Compound  Symmetry  Theory  Density of states at the Fermi energy [per eV per atom]
CeAg3Cl8  #166  r2SCAN+rVV10  0.61
Fe2NiPt  #47  r2SCAN  0.61
Sr5Ca4  #139  r2SCAN  1.01
Mg3Zr2Ti2  #65  r2SCAN  0.51